{"formula": "Co₂TeO₆", "sg": "P4₂/mnm", "case": "temperature: 300 K", "xc": "r²SCAN+U", "frequency ω at which the normalized cumulative κ_L reaches 50% [cm^-1]": 118, "frequency ω at which the normalized cumulative κ_L reaches 90% [cm^-1]": 251}
{"formula": "CuRhSiS₄", "sg": "Imma", "case": "temperature: 600 K", "xc": "r2SCAN meta-GGA", "frequency ω at which the normalized cumulative κ_L reaches 50% [cm^-1]": 58, "frequency ω at which the normalized cumulative κ_L reaches 90% [cm^-1]": 174}
{"formula": "Er₂(SeO₃)₃", "sg": "P-1", "case": "temperature: 600 K", "xc": "r2SCAN meta-GGA", "frequency ω at which the normalized cumulative κ_L reaches 50% [cm^-1]": 38, "frequency ω at which the normalized cumulative κ_L reaches 90% [cm^-1]": 151}
{"formula": "Sr2Mn2O4Se", "sg": "Pnma", "case": "at 300 K", "xc": "r2SCAN meta-GGA", "frequency ω at which the normalized cumulative κ_L reaches 50% [cm^-1]": 45, "frequency ω at which the normalized cumulative κ_L reaches 90% [cm^-1]": 246}
{"formula": "SrPbGeO4", "sg": "P212121", "case": "at 600 K", "xc": "r2SCAN meta-GGA", "frequency ω at which the normalized cumulative κ_L reaches 50% [cm^-1]": 32, "frequency ω at which the normalized cumulative κ_L reaches 90% [cm^-1]": 163}
{"formula": "BaLa₂Cr₂O₇", "sg": "I4/mmm", "case": "temperature: 300 K", "xc": "r²SCAN+U", "frequency ω at which the normalized cumulative κ_L reaches 50% [cm^-1]": 61, "frequency ω at which the normalized cumulative κ_L reaches 90% [cm^-1]": 257}
{"formula": "full-Heusler Fe2TaAl", "sg": "Fm-3m", "case": "at 300 K", "xc": "r2SCAN meta-GGA", "frequency ω at which the normalized cumulative κ_L reaches 50% [cm^-1]": 75, "frequency ω at which the normalized cumulative κ_L reaches 90% [cm^-1]": 181}
{"formula": "alpha-cristobalite GeO₂", "sg": "P4₁2₁2", "case": "temperature: 600 K", "xc": "r2SCAN meta-GGA", "frequency ω at which the normalized cumulative κ_L reaches 50% [cm^-1]": 59, "frequency ω at which the normalized cumulative κ_L reaches 90% [cm^-1]": 194}